First-principles data

When Mg₄B₆O₁₂Se (I4̄3m, cubic) is calculated with r²SCAN, the highest polar longitudinal frequency is 1145 cm-1. When layered perovskite MgRb₂F₄ is calculated with r²SCAN, the highest polar longitudinal frequency is 510 cm-1.